First-principles data

crystal; symmetry; method; result
GaInZn2; P4/mmm, #123; SG4; "cell volume V 71.21 Å³; number of formula units Z 1"
CoB (cobalt monoboride); Pnma, #62; BEEF-vdW; "cell volume V 62.48 Å³; number of atoms in the cell 8; volume per atom 7.810 Å³"
Al2LaO6Sc; P-3m1, #164; DFT-PBE; "unit cell volume (Z = 1) 121.2 Å³; volume per atom 12.12 Å³"
Ni2N (dinickel nitride); Pnnm, #58; DFT-r2SCAN; "conventional cell volume 56.76 Å³; number of formula units Z 2"
beta-quartz germanium dioxide; P6222, #180; MACE-MPA-0 (machine-learned potential); "conventional cell volume (9 atoms) 150.9 Å³; volume per atom 16.77 Å³"
MnNaSb2Zn; P3m1, #156; DFT-r2SCAN; unit cell volume (Z = 1) 129.7 Å³
Al3Cu2RhSc3; P-62m, #189; DFT-r2SCAN; "unit cell volume (9 atoms) 151.4 Å³; volume per atom 16.82 Å³"
Au2ISb; P3, #143; r2SCAN+rVV10; "unit cell volume (Z = 18) 2043 Å³; volume per atom 28.38 Å³"
AgAs4Au2Ba4Cu; Imm2, #44; DFT (LDA); "volume of the conventional unit cell 608.2 Å³; number of atoms in the cell 24; volume per atom 25.34 Å³"
YSc3In4Al4N12; P3m1; SevenNet-0+D3(BJ) (machine-learned potential); unit cell volume (Z = 1) 266.2 Å³
GeLaZn; Imma, #74; MACE-MPA-0 (machine-learned potential); unit-cell volume (12 atoms) 285.7 Å³
NbS2Se2W; P-6m2, #187; GFN1-xTB (tight binding); unit cell volume (6 atoms) 104.2 Å³
face-centered cubic cobalt; -; DFT-PBE; "unit cell volume 43.40 Å³; number of atoms in the cell 4"
AgBZn2; R3m, #160; PET-OMat-S (machine-learned potential); volume of the unit cell (hexagonal axes, Z = 3) 165.1 Å³
GeInTe3; R-3, #148; PET-OMAD-S+D3(BJ) (machine-learned potential); "cell volume (hexagonal axes) 845.9 Å³; number of atoms in the cell 30"
CdTe2Zn; P3m1, #156; MACE-MPA-0 (machine-learned potential); "unit-cell volume 133.0 Å³; number of formula units Z 1"
Au3Rb3Sb2; R-3m, #166; DFT-PBE; "cell volume V (hexagonal axes) 845.1 Å³; number of formula units Z 3"
O6Pb2RuZr; Pmm2, #25; SevenNet-l3i5 (machine-learned potential); unit-cell volume (10 atoms) 141.6 Å³
Br3Hg3Sb2Tl; Pbcm, #57; r2SCAN+rVV10; "unit cell volume 1148 Å³; number of formula units Z 4"
Bi2O3 (bismuth oxide); P-3m1, #164; DFT-PBEsol; cell volume (Z = 1) 75.80 Å³
Al2O5Sn; Cm, #8; HSEsol; "unit cell volume 191.2 Å³; number of atoms in the cell 16"
C4Nb4Zr; I4/m, #87; DFT-r2SCAN; "cell volume 231.0 Å³; number of atoms in the cell 18; volume per atom 12.83 Å³"
Al3O6Ti; R3, #146; DFT-PBEsol; "unit cell volume (hexagonal axes) 272.0 Å³; number of formula units Z 3"
GePt5Y; P4/mmm, #123; DFT-r2SCAN; "conventional cell volume 118.5 Å³; number of formula units Z 1"
Cd2SnSiP4; I-4; DFT-r2SCAN; cell volume V (16 atoms) 373.1 Å³
AlTa; R-3m, #166; DFT-PBEsol; "conventional cell volume (hexagonal axes, 6 atoms) 101.5 Å³; volume per atom 16.92 Å³"
GeTaW; P-62m, #189; DFT-r2SCAN; unit-cell volume (Z = 3) 143.3 Å³
TaNbAu10; C2/m; OFR2; "cell volume V 414.1 Å³; number of formula units Z 2; volume per atom 17.25 Å³"
AgLu4Na3O8; R-3m, #166; DFT-HSE06; unit cell volume (hexagonal axes, 48 atoms) 643.7 Å³
Cu24Ti3Mo4TcSe32; I-42m; DFT-r2SCAN; "volume of the unit cell (128 atoms) 2826 Å³; volume per atom 22.08 Å³"
LuNi3Cu2; R3m; DFT-r2SCAN; "unit cell volume (hexagonal axes) 233.1 Å³; number of atoms in the cell 18; volume per atom 12.95 Å³"
BRe2; Pnma, #62; DFT-PBE; "unit cell volume 142.4 Å³; number of formula units Z 4"